First-principles data

Calculations on Ba2Au3Pb in Pmm2 with r²SCAN yield a unit cell volume (Z = 1) of 180.0 Å³. Calculations on ErMnFe4 in F-43m with PET-OMat-S (machine-learned potential) yield a unit cell volume (24 atoms) of 332.4 Å³ and a volume per atom of 13.85 Å³.